formula & space group & functional & remark & result \\
\hline
Mg2CdZn2Se5 & R3m & PBEsol & - & bulk modulus 54 GPa \\
orthorhombic Ca$_{2}$BiMnO$_{6}$ & Cmc2$_{1}$ & r2SCAN+U shifted to the HSE06 gap & - & refractive index at 589 nm (along a) 2.11; refractive index at 589 nm (along b) 2.09; refractive index at 589 nm (along c) 2.20 \\
Cs2Cd2SnTe4 & C2/m & r2SCAN+rVV10 & - & energy above hull 19 meV/atom; cohesive energy 2.76 eV/atom; density 5.49 g/cm³; formation energy with spin-orbit coupling -0.781 eV/atom \\
Be$_{2}$Y$_{2}$O$_{5}$/single-layer WSe$_{2}$ stack & - & r2SCAN with hybrid band edges & a learned potential made the glass; this method failed its lab check & electron barrier 2.853 eV; hole barrier 1.963 eV \\